Computed values

beta-Sr2SiO4 | diffusion Monte Carlo on cohesion (with LDA's fixed nodes) | DMC cohesive energy 6.07 eV atom⁻¹
chalcopyrite BeSiP2 | diffusion Monte Carlo on cohesion (with LDA's fixed nodes) | DMC cohesive energy 4.18 eV atom⁻¹
trigonal SbTeBr (#156) | diffusion Monte Carlo on cohesion (with LDA's fixed nodes) | DMC cohesive energy 2.50 eV atom⁻¹